| formula | symmetry | functional | formation energy per atom [eV per atom] |
|---|---|---|---|
| BaNi8P4 | I4/m | r²SCAN | -0.67 |
| Ni4CoFeS8 | #216 | r²SCAN | -0.50 |
| SrSn(PO4)2 | #12 | r2SCAN+rVV10 | -2.63 |
| P2O2Te | #139 | LDA | -0.50 |